First-principles data

vdW-DF-cx run on Sc2HfAu (P4/mmm) finished: volume of the unit cell = 82.25 Å³, number of atoms in the cell = 4, volume per atom = 20.56 Å³
LDA run on Ga4P3As (Amm2) finished: volume of the unit cell = 322.8 Å³, number of formula units Z = 2